First-principles data

Within r2SCAN+rVV10, tetragonal AgFeSb (P4/nmm) (remark: another spin order may be lower) is found to have a total magnetic moment of 2.67 μB/formula unit.
cubic BaSrCaFeSe6 (F-43m) was studied in r2SCAN+rVV10 (remark: another spin order may be lower), where its net moment equals 3.59 μB/formula unit.
tetragonal B2AsP (P-4m2) was studied in HSE06, where its total spin moment equals 0.00 μB/formula unit.
Within r²SCAN, orthorhombic Gd3Pd3Cd2Sn (Amm2) (remark: another spin order may be lower) is found to have a total magnetic moment per formula unit of 22.37 μB.
monoclinic MnPdNi2 (C2/m) was studied in r²SCAN (remark: another spin order may be lower), where its total magnetic moment equals 5.48 μB per formula unit.
Within r2SCAN+D3, TmFeO3 (Pnma) (remark: in its own antiferromagnetic order; 4f moments left out) is found to have a total magnetic moment of 0.00 μB per formula unit.
Within r²SCAN, hexagonal TiCuGa (P63/mmc) is found to have a total spin moment of 0.00 μB per formula unit.
LaCdPO (P4/nmm) was studied in r²SCAN, where its magnetic moment equals 0.00 μB per formula unit.